r2SCAN with HSE06 band edges gives N_Se in stannite CuZn2GaSe4 in I-42m (at the defect's most favorable μ limit) a defect formation energy ΔHD,q (q = 0, EF = EV) of 3.00 eV and a defect formation energy ΔHD,q (q = -1, EF = EV) of 3.06 eV.
r2SCAN with HSE06 band edges predicts that Sn_La in La2SnS5 in Pbam (at the defect's most favorable μ limit) has a defect formation energy ΔHD,q (q = -1, EF = EV) of 1.32 eV.
r2SCAN with HSE06 band edges predicts that F_S in Ga3Al2P3S3 in Pmm2 (1b position, fractional coordinates 0, 0.5, 0.22, optimal growth conditions for forming the defect) has a defect formation energy ΔHD,q (q = +1, EF = EV) of -0.69 eV and a defect formation energy ΔHD,q (q = -1, EF = EV) of 3.93 eV.
r2SCAN+rVV10 with HSE06 band edges predicts that V_Sr in Sr2Ge2Se5 in P21/c (4e (0.01, 0.16, 0.47), under optimal growth conditions for forming this defect) (remark: further charges may be stable) has a defect formation energy ΔHD,q (q = +2, EF = EV) of 2.73 eV, a defect formation energy ΔHD,q (q = 0, EF = EV) of 2.40 eV and a defect formation energy ΔHD,q (q = -2, EF = EV) of 3.29 eV.
r2SCAN with HSE06 band edges predicts that N on O's site in Ba(OH)Br in Pnma (in the growth that favours it most) has a defect formation energy ΔHD,q (q = +3, EF = EV) of -0.26 eV, a defect formation energy ΔHD,q (q = +2, EF = EV) of -0.48 eV, a defect formation energy ΔHD,q (q = +1, EF = EV) of 0.92 eV, a defect formation energy ΔHD,q (q = 0, EF = EV) of 3.33 eV and a defect formation energy ΔHD,q (q = -1, EF = EV) of 6.59 eV.
r2SCAN with HSE06 band edges gives Cl_O in CaO2 in C2/c (chemical potentials set by the host's decomposition products) a defect formation energy ΔHD,q (q = +1, EF = EV) of 1.51 eV, a defect formation energy ΔHD,q (q = 0, EF = EV) of 2.92 eV and a defect formation energy ΔHD,q (q = -1, EF = EV) of 4.80 eV.
r2SCAN+rVV10 with HSE06 band edges gives V_Zn in CdZnTe2 in Cm (Wyckoff site 2a, (x, y, z) = (0.49, 0, 0.49), atomic chemical potentials minimizing the defect formation energy) a defect formation energy ΔHD,q (q = +2, EF = EV) of 1.61 eV, a defect formation energy ΔHD,q (q = +1, EF = EV) of 1.80 eV, a defect formation energy ΔHD,q (q = 0, EF = EV) of 1.76 eV, a defect formation energy ΔHD,q (q = -1, EF = EV) of 1.97 eV and a defect formation energy ΔHD,q (q = -2, EF = EV) of 2.43 eV.
r2SCAN with HSE06 band edges gives Sc_Sb in Sr2ScSbO6 in P21/c (at the defect's most favorable μ limit) (remark: further charges may be stable) a defect formation energy ΔHD,q (q = -1, EF = EV) of 3.57 eV and a defect formation energy ΔHD,q (q = -2, EF = EV) of 4.82 eV.
r2SCAN with HSE06 band edges predicts that V_O in BaLa2O4 in Fd-3m (at the defect's most favorable μ limit) (remark: further charges may be stable) has a defect formation energy ΔHD,q (q = +2, EF = EV) of -5.69 eV, a defect formation energy ΔHD,q (q = +1, EF = EV) of -3.04 eV and a defect formation energy ΔHD,q (q = 0, EF = EV) of 0.99 eV.
r2SCAN with HSE06 band edges gives F_O in InGa7O12 in P-1 (Wyckoff 2i, x = 0.06, y = 0.27, z = 0.04, growth conditions giving the defect its lowest formation energy) a defect formation energy ΔHD,q (q = +1, EF = EV) of -2.76 eV and a defect formation energy ΔHD,q (q = 0, EF = EV) of 1.15 eV.
r2SCAN with HSE06 band edges predicts that Er on Pt's site in Rb2Pt(CN)4 in Imma (in equilibrium with the phases into which the crystal would decompose) (remark: further charges may be stable) has a defect formation energy ΔHD,q (q = +1, EF = EV) of 2.22 eV.
r2SCAN with HSE06 band edges gives V_Sr in SrAu2O4 in I41/a (chemical potentials set by the host's decomposition products) (remark: further charges may be stable) a defect formation energy ΔHD,q (q = -2, EF = EV) of 7.82 eV.